Computed values

crystal	symmetry	functional	result
Hf$_2$Al	#194	TPSS	cell volume V 117.2 Å³; number of atoms in the cell 6; volume per atom 19.54 Å³
Sr$_2$Cu$_2$SbAs	#187	r²SCAN	cell volume V 145.5 Å³; number of formula units Z 1
BiSn$_2$Te$_4$	#43	r²SCAN+rVV10	cell volume V 1926 Å³; number of atoms in the cell 56
GeP$_4$S$_7$	#164	HSE06+D3	cell volume V 206.3 Å³; number of atoms in the cell 12